Computed values

DFT (r2SCAN) gives Zn$_2$SiTe$_4$ in I-4 an atomic volume of 29.7 A^3/atom.